Simulation summary

r2SCAN predicts that In2 O12 Te1 Ti3 (space group Cmm2) has a net magnetic moment of 0.00 μB/formula unit. AM05 gives Co1 Cu4 Ni1 (space group P3m1) (remark: another spin order may be lower) a net magnetic moment of 2.08 μB/formula unit.